{"compound": "Na2Ni(SeO4)2·2H2O", "space_group": "P-1", "system": "absolute temperature 300 K", "method": "r2SCAN+U", "cubic forces at classical thermal displacements percent of harmonic": 18, "four phonon percent of heat carrying phonons scattering": 20}
{"compound": "Ga2Si4O11", "space_group": "P-1", "method": "r2SCAN+rVV10", "shear modulus [GPa]": 35, "Young's modulus [GPa]": 90}
{"compound": "YCo3O6", "space_group": "C2/m", "system": "F on O's site, site 8j at 0.23 0.33 0.69, in equilibrium with the phases into which the crystal would decompose", "method": "r2SCAN with HSE06 band edges", "remark": "further charges may be stable", "formation energy with Fermi level at valence band top (charge +1) [eV]": 0.12, "formation energy with Fermi level at valence band top (charge 0) [eV]": 2.68, "formation energy with Fermi level at valence band top (charge -1) [eV]": 5.71}
{"compound": "Co4Cr2O9", "space_group": "P321", "system": "(10-14)-oriented surface", "method": "DFT-r2SCAN", "remark": "may be polar", "surface energy [J/m2]": 1.90}
{"compound": "Ge2Te3", "space_group": "P-1", "method": "r2SCAN+rVV10", "calculated band gap [eV]": 1.29}
{"compound": "TiNb5C3", "space_group": "R3", "method": "DFT-PBEsol", "volume [Å³/atom]": 13.6}
{"compound": "Hg2CdZnS4", "space_group": "I-42m", "system": "Cr on Zn's site", "method": "r2SCAN with HSE06 band edges", "remark": "further charges may be stable", "emission width at 300 K (electron capture at charge +2) [eV]": 0.36}
{"compound": "BiCrTe2", "space_group": "R-3m", "method": "r2SCAN+rVV10", "field gradient Vzz (Bi) [×10²¹ V/m²]": 59.6, "field gradient's asymmetry (Bi)": 0.00, "quadrupole coupling size (Bi) [MHz]": 608, "highest NQR line (Bi) [MHz]": 101, "field gradient Vzz (Cr) [×10²¹ V/m²]": 0.87, "field gradient's asymmetry (Cr)": 0.00}
{"compound": "F-43m GaAs(110) on F-43m AlAs(110)", "method": "r2SCAN+rVV10", "work of separation [J/m²]": 1.83, "shortest distance across [Å]": 2.45, "interface dipole [eV]": 0.08}
{"compound": "R-3m KPrO2(10-14) on I4/mmm Sr4P2O(001)", "method": "r2SCAN+rVV10 with HSE06 band edges", "remark": "4f levels left out", "valence offset (film less substrate) [eV]": -2.72, "conduction offset (film less substrate) [eV]": 0.400}
{"compound": "cubic Laves phase YNi2 (110)/cubic AlAs (110) stack", "method": "r2SCAN+rVV10", "shortest distance across [Å]": 2.17, "interface dipole [eV]": -0.71}
{"compound": "Y2PtAuIn4", "space_group": "Amm2", "method": "DFT-r2SCAN", "unscreened plasma energy of free electrons [eV]": 3.48, "least unscreened plasma energy over polarisations [eV]": 2.93, "lowest plasmon [eV]": 12.32, "plasmonic quality −ε1/ε2 at 633 nm": 0.05, "sunlight absorbed by an opaque piece [%]": 44, "daylight through a 10 nm film [%]": 20}
{"compound": "HfNbCS", "space_group": "P-6m2", "system": "(11-20) surface, 5.0 Å film", "method": "DFT-HSE06", "remark": "doubtful: it includes the strain energy of another functional's geometry", "surface energy [J/m2]": 2.21}
{"compound": "Hf2Al", "space_group": "I4/mcm", "method": "DFT-r2SCAN", "highest phonon frequency [cm-1]": 419, "mean phonon frequency [cm-1]": 168, "Debye temperature of the mean phonon frequency [K]": 323, "widest phonon gap [cm-1]": 82, "zero point energy [meV/atom]": 31.3, "isochoric specific heat at 298 K [J/(g K)]": 0.182}
{"compound": "Ca4GaBi", "space_group": "C2/c", "method": "DFT-r2SCAN", "electrons per atom (filled shells, Ga 4s)": 1.6, "band centre from the Fermi level (filled shells, Ga 4s) [eV]": -5.80, "electrons per atom (filled shells, Ga 4p)": 3.6, "band centre from the Fermi level (filled shells, Ga 4p) [eV]": -1.18, "electrons per atom (filled shells, Bi 6s)": 1.9, "band centre from the Fermi level (filled shells, Bi 6s) [eV]": -11.06}
{"compound": "HgGa4As4S", "space_group": "R3m", "method": "HSE06+SOC", "undoped conductivity over relaxation time (600 K) [×10¹⁸ per Ω m s]": 0.00013, "undoped conductivity over relaxation time (900 K) [×10¹⁸ per Ω m s]": 0.0065}
{"compound": "Y5Ta2O12", "space_group": "C2/m", "method": "DFT-r2SCAN", "colour CIELAB (L*)": 39, "colour CIELAB (a*)": -1, "colour CIELAB (b*)": -3, "colour CIELAB (C*)": 4}
{"compound": "LiEu4B3N6", "space_group": "Im-3m", "method": "DFT-r2SCAN", "field gradient's asymmetry (B)": 0.00, "quadrupole coupling size (B) [MHz]": 3.33, "highest NQR line (B) [MHz]": 1.67, "field gradient Vzz (N) [×10²¹ V/m²]": -0.65, "field gradient's asymmetry (N)": 0.00, "quadrupole coupling size (N) [MHz]": 0.323}
{"compound": "LaAuTe2", "space_group": "Pbcm", "method": "r2SCAN+rVV10", "mean electron mass [m_e]": 0.25}
{"compound": "Mg3Cr4(PO4)6", "space_group": "P-1", "method": "r2SCAN+U", "hole mass (along a) [m_e]": 2.5}
{"compound": "NiCu5Ge2", "space_group": "Pbam", "method": "DFT-r2SCAN", "field gradient Vzz (Ni) [×10²¹ V/m²]": -5.02, "field gradient's asymmetry (Ni)": 0.08, "quadrupole coupling size (Ni) [MHz]": 19.7, "highest NQR line (Ni) [MHz]": 9.84, "field gradient Vzz (Ge) [×10²¹ V/m²]": 2.78, "field gradient's asymmetry (Ge)": 0.23}
{"compound": "Rb2GeH2", "space_group": "P-1", "system": "wavelength: 555, thickness: 200", "method": "r2SCAN, from the optical spectrum", "plasma energy of the free electrons [eV]": 1.85}
{"compound": "Li4Ta3NbO12", "space_group": "R3", "system": "Li vacancy, site 3a at 0 0 0.5", "method": "r2SCAN with HSE06 band edges", "transition level above valence band (0/-1) [eV]": 0.94, "transition level below conduction band (0/-1) [eV]": 4.24}
{"compound": "SrLa4Se5", "space_group": "I4/mmm", "method": "r2SCAN+rVV10", "mean interband ε2 from 800 to 2500 nm": 7.5}
{"compound": "Sc4CuAl3", "space_group": "P4/mmm", "method": "DFT-r2SCAN", "permittivity at 633 nm (ε1)": 0.04, "permittivity at 633 nm (ε2)": 23}
{"compound": "SrLa2SnO6", "space_group": "P21/c", "system": "Nb atom occupying a Sn lattice site, 1 out of 4", "method": "DFT-PBEsol", "remark": "doubtful", "net spin moment of the cell [μB]": 0.481, "largest spin moment on one atom [μB]": 0.163}
{"compound": "Pd2CuGe", "space_group": "Cmcm", "method": "DFT-r2SCAN", "colour CIELAB (L*)": 78, "colour CIELAB (a*)": -1, "colour CIELAB (b*)": 5, "colour CIELAB (C*)": 5}
{"compound": "CuNb2Se4S2", "space_group": "C2/m", "method": "r2SCAN+rVV10", "band centre from the Fermi level (filled shells, S 3p) [eV]": -3.70}
{"compound": "SmCu2Ge2", "space_group": "I4/mmm", "method": "DFT-r2SCAN", "unscreened plasma energy of free electrons [eV]": 5.09, "lowest plasmon [eV]": 15.78, "plasmonic quality −ε1/ε2 at 633 nm": 0.06, "sunlight absorbed by an opaque piece [%]": 45, "daylight through a 10 nm film [%]": 30, "width of hyperbolic range [eV]": 0.00}
{"compound": "palladium dioxide", "space_group": "R-3m", "system": "absolute temperature 300 K", "method": "r2SCAN+rVV10", "median speed (heat carriers along the worst direction) [km/s]": 1.1, "median lifetime (heat carriers along the worst direction) [ps]": 44}
{"compound": "LuSbO4", "space_group": "Cmmm", "method": "DFT (LDA)", "hole mass (harmonic mean over directions) [m_e]": 1.142, "shear modulus (Hill average) [GPa]": 88.92, "Young's modulus (Hill average) [GPa]": 231.2, "Poisson's ratio (Hill average)": 0.300, "longitudinal speed of sound in a polycrystal [km/s]": 6.218}
{"compound": "La2PtAl3", "space_group": "R-3m", "system": "Sn substituting for Al, 1 in 12", "method": "r2SCAN+SOC", "density of states within about 0.4 eV of the Fermi level [states/eV per atom]": 0.543}